Calculated properties

ordered NbTe₁.₅S₀.₅ (P3m1) was studied in r2SCAN+rVV10, where its energy above hull equals 61 meV/atom, its cohesive energy equals 4.71 eV/atom, its states at Fermi level equals 0.48 per eV per atom, its unenhanced Sommerfeld coefficient equals 3.39 mJ/(mol K²), its density equals 6.49 g/cm³ and its formation energy with spin-orbit coupling equals -0.686 eV/atom.
Within r2SCAN meta-GGA, Au₃Cu₂Sr (P6/mmm) is found to have an energy above hull of 46 meV/atom, a cohesive energy of 3.69 eV/atom, a states at Fermi level of 0.45 per eV per atom, an unenhanced Sommerfeld coefficient of 6.42 mJ/(mol K²), a density of 11.67 g/cm³ and a formation energy with spin-orbit coupling of -0.398 eV/atom.